Calculated properties

1. amorphous SiO2/largely crystalline HfO2 with an oxide layer of Pb: r²SCAN with HSE06's opening (remark: a learned potential made the glass) calculated slab gap 3.810 eV
2. amorphous SiO2/largely crystalline HfO2 with a layer of Mo oxide at 10.9×10¹⁴ cations/cm²: r²SCAN with HSE06's opening (remark: a learned potential made the glass; this method failed its lab check) calculated slab gap 2.788 eV
3. amorphous SiO2/predominantly crystalline HfO2 with an oxide layer of 75% yttrium and 25% lithium: r²SCAN with HSE06's opening (remark: a learned potential made the glass) calculated slab gap 4.928 eV